* Ca$_{4}$Sb$_{2}$O (001) (I4/mmm)/TaON (11-1) (P2$_{1}$/c) junction: r2SCAN+rVV10 work of separation per unit area 0.80 J m⁻², closest atomic contact across the interface 2.29 Å, interface dipole potential step ΔV -0.21 eV
* Zr$_{3}$TiSe$_{8}$ (space group #65): HSE06 theoretical band gap 0.49 eV